DFT results

CaSO3 [Ama2, no. 40] was studied in r2SCAN meta-GGA, where its mean Bader charge (Ca) equals 1.66 e, its mean Bader charge (S) equals 2.59 e and its mean Bader charge (O) equals -1.42 e.

Within r2SCAN meta-GGA, YbAl3 [Pm-3m, no. 221] is found to have a mean Bader charge (Yb) of 1.06 e and a mean Bader charge (Al) of -0.35 e.

Within r2SCAN meta-GGA, Zr2AuAl2 [P4/mbm, no. 127] is found to have a mean Bader charge (Zr) of 1.24 e, a mean Bader charge (Au) of -2.81 e and a mean Bader charge (Al) of 0.16 e.

Ir2SnSb [Pmc21, no. 26] was studied in r2SCAN meta-GGA, where its mean Bader charge (Ir) equals -0.81 e, its mean Bader charge (Sn) equals 0.92 e and its mean Bader charge (Sb) equals 0.70 e.

Ca3Pd2Zn3 [Cmcm] was studied in r2SCAN meta-GGA, where its mean Bader charge (Ca) equals 1.35 e, its mean Bader charge (Pd) equals -1.31 e and its mean Bader charge (Zn) equals -0.48 e.

BaPdPt2 [R-3m, no. 166] was studied in r2SCAN meta-GGA, where its mean Bader charge (Ba) equals 1.27 e, its mean Bader charge (Pd) equals -0.18 e and its mean Bader charge (Pt) equals -0.55 e.

Ti5Fe4Ir [P4/mmm, no. 123] was studied in r2SCAN meta-GGA, where its mean Bader charge (Ti) equals 1.28 e, its mean Bader charge (Fe) equals -1.20 e and its mean Bader charge (Ir) equals -1.63 e.

InGe2TaO8 [I-4m2, no. 119] was studied in r2SCAN meta-GGA, where its mean Bader charge (In) equals 2.10 e, its mean Bader charge (Ge) equals 2.47 e, its mean Bader charge (Ta) equals 3.10 e and its mean Bader charge (O) equals -1.27 e.

Within r2SCAN meta-GGA, TiAg3Zn12 [P4/mmm, no. 123] is found to have a mean Bader charge (Ti) of 1.19 e, a mean Bader charge (Ag) of -0.37 e and a mean Bader charge (Zn) of -0.01 e.

Within r2SCAN meta-GGA, Mg14ZnSi [P-6m2] is found to have a mean Bader charge (Zn) of -2.38 e and a mean Bader charge (Si) of -3.24 e.

BaY3F11 [Pmma, no. 51] was studied in r2SCAN meta-GGA, where its mean Bader charge (Ba) equals 1.71 e, its mean Bader charge (Y) equals 2.43 e and its mean Bader charge (F) equals -0.82 e.

Within r2SCAN meta-GGA, Mg3Zr2Ga3 [Pmmm] is found to have a mean Bader charge (Mg) of 1.22 e, a mean Bader charge (Zr) of 0.63 e and a mean Bader charge (Ga) of -1.64 e.

Ba2Au15In2 [R-3m, no. 166] was studied in r2SCAN meta-GGA, where its mean Bader charge (Ba) equals 1.39 e, its mean Bader charge (Au) equals -0.26 e and its mean Bader charge (In) equals 0.55 e.

Within r2SCAN meta-GGA, Sr3Ag9Ga2 [Immm, no. 71] is found to have a mean Bader charge (Sr) of 1.40 e, a mean Bader charge (Ag) of -0.46 e and a mean Bader charge (Ga) of -0.05 e.

BaAu2(SO4)4 [C2/m, no. 12] was studied in r2SCAN meta-GGA, where its mean Bader charge (Ba) equals 1.79 e, its mean Bader charge (Au) equals 1.32 e, its mean Bader charge (S) equals 4.04 e and its mean Bader charge (O) equals -1.29 e.

CaSc2Pt2 [I4/mmm, no. 139] was studied in r2SCAN meta-GGA, where its mean Bader charge (Ca) equals 1.42 e, its mean Bader charge (Sc) equals 1.50 e and its mean Bader charge (Pt) equals -2.21 e.

La7Rh3 [P63mc, no. 186] was studied in r2SCAN meta-GGA, where its mean Bader charge (La) equals 0.80 e and its mean Bader charge (Rh) equals -1.87 e.

Within r2SCAN meta-GGA, ordered Sr0.5Ca0.5Ag5 [Pmmm, no. 47] is found to have a mean Bader charge (Sr) of 1.43 e, a mean Bader charge (Ca) of 1.47 e and a mean Bader charge (Ag) of -0.29 e.

Within r2SCAN meta-GGA, Cs2As2OF10 [P21/m, no. 11] is found to have a mean Bader charge (Cs) of 0.96 e, a mean Bader charge (As) of 3.20 e, a mean Bader charge (O) of -1.21 e and a mean Bader charge (F) of -0.71 e.

Within r2SCAN+rVV10, Zn4(P2S6)3 [C2/m, no. 12] is found to have a mean Bader charge (Zn) of 0.95 e, a mean Bader charge (P) of 1.50 e and a mean Bader charge (S) of -0.71 e.

RbH5 [C2/m] was studied in r2SCAN meta-GGA, where its mean Bader charge (Rb) equals 0.84 e and its mean Bader charge (H) equals -0.17 e.

Mg4Zn3Sn [P4/mmm, no. 123] was studied in r2SCAN meta-GGA, where its mean Bader charge (Mg) equals 1.51 e, its mean Bader charge (Zn) equals -1.44 e and its mean Bader charge (Sn) equals -1.72 e.

Within r2SCAN meta-GGA, ordered Zr0.5Ti0.5Pd7 [P4/mmm, no. 123] is found to have a mean Bader charge (Zr) of 1.83 e, a mean Bader charge (Ti) of 1.62 e and a mean Bader charge (Pd) of -0.25 e.

Ba2CaCeGd2Cu2Ti2O14 [P4mm] was studied in r2SCAN+U, where its mean Bader charge (O) equals -1.31 e.

Within r2SCAN+rVV10, NaGa(NH2)4 [P21/c] is found to have a mean Bader charge (Na) of 0.86 e, a mean Bader charge (Ga) of 1.70 e, a mean Bader charge (N) of -1.34 e and a mean Bader charge (H) of 0.35 e.

orthorhombic perovskite NaSbO3 was studied in r2SCAN meta-GGA, where its mean Bader charge (Na) equals 0.88 e, its mean Bader charge (Sb) equals 3.14 e and its mean Bader charge (O) equals -1.34 e.

Within r2SCAN meta-GGA, NiCo3As3S5 [R3] is found to have a mean Bader charge (Ni) of 0.39 e, a mean Bader charge (Co) of 0.54 e, a mean Bader charge (As) of 0.21 e and a mean Bader charge (S) of -0.53 e.

La2Ir4GeAs3 [P-4m2, no. 115] was studied in r2SCAN meta-GGA, where its mean Bader charge (La) equals 1.60 e, its mean Bader charge (Ir) equals -0.81 e, its mean Bader charge (Ge) equals 0.33 e and its mean Bader charge (As) equals -0.10 e.

Within r2SCAN meta-GGA, Sc2Pt9Sb [P4/mmm] is found to have a mean Bader charge (Sc) of 1.73 e, a mean Bader charge (Pt) of -0.50 e and a mean Bader charge (Sb) of 1.04 e.

FeAl6Ge2 [P-62m, no. 189] was studied in r2SCAN meta-GGA, where its mean Bader charge (Fe) equals -4.23 e, its mean Bader charge (Al) equals 1.45 e and its mean Bader charge (Ge) equals -2.24 e.

Within r2SCAN meta-GGA, La5Ni6Ga11 [Cmmm, no. 65] is found to have a mean Bader charge (La) of 1.37 e, a mean Bader charge (Ni) of -0.65 e and a mean Bader charge (Ga) of -0.27 e.

Within r2SCAN meta-GGA, Zr2Pd8Si [Immm, no. 71] is found to have a mean Bader charge (Zr) of 1.80 e, a mean Bader charge (Pd) of -0.59 e and a mean Bader charge (Si) of 1.16 e.